Calculated properties

At the BEEF-vdW level, CrPd5Cu2 (I4/mmm) (remark: not the ground state) shows a volume of the unit cell (16 atoms) of 236.4 Å³.

At the r²SCAN level, Fe$_3$Ti$_2$N$_3$ (I4/mmm, no. 139) shows a unit cell volume of 163.4 Å³ and a number of formula units Z of 2.

At the r²SCAN level, TaMo$_2$N$_2$ (P6$_3$/mmc, no. 194) shows a volume of the unit cell (10 atoms) of 115.4 Å³ and a volume per atom of 11.54 Å³.

At the r²SCAN level, half-Heusler GdPtBi shows a cell volume V (Z = 4) of 306.8 Å³.

At the PBE+D3(BJ) level, HfSnTe4 (P-3m1) shows a cell volume (Z = 1) of 180.8 Å³ and a volume per atom of 30.13 Å³.

According to r²SCAN+D3(BJ), SnPt$_3$Te$_8$ (C2/m, no. 12) has a unit cell volume (24 atoms) of 636.1 Å³.

At the PET-MAD-S 1.6 (machine-learned potential) level, Zn$_2$SSe (P$\bar{4}$m2, no. 115) shows a unit cell volume of 84.51 Å³, a number of formula units Z of 1 and a volume per atom of 21.13 Å³.

At the GGA-PBEsol level, V$_3$BC (Cmcm, no. 63) shows a unit-cell volume of 197.6 Å³, a number of atoms in the cell of 20 and a volume per atom of 9.882 Å³.

At the PET-MAD-S 1.6+D3(BJ) (machine-learned potential) level, Lu$_8$O$_8$H$_7$F (R3m, no. 160) shows a unit-cell volume (hexagonal axes, 72 atoms) of 840.9 Å³.

According to PET-OMAD-S (machine-learned potential), Sc2InSe (R3m) has a cell volume (hexagonal axes, Z = 3) of 261.2 Å³.

According to r²SCAN, CuIn2Se3I (Cm) has a conventional cell volume of 406.8 Å³ and a number of atoms in the cell of 14.

According to GGA-PBEsol, CaPdCdGa$_2$ (P4/nmm, no. 129) has a volume of the conventional unit cell (Z = 2) of 201.3 Å³.

According to rVV10, TiPtS$_2$Te$_2$ (P3m1, no. 156) has a cell volume (6 atoms) of 143.4 Å³.

At the GFN1-xTB (tight binding) level, SnSi$_7$C$_8$ (Pm, no. 6) shows a unit cell volume of 184.0 Å³ and a number of formula units Z of 1.

At the r²SCAN level, LaIr$_3$B$_2$ (P6/mmm, no. 191) shows a unit cell volume of 83.34 Å³ and a number of atoms in the cell of 6.

At the rVV10 level, AgGaSnO$_4$ (I$\bar{4}$, no. 82) shows a volume of the conventional unit cell of 235.8 Å³, a number of formula units Z of 2 and a volume per atom of 16.84 Å³.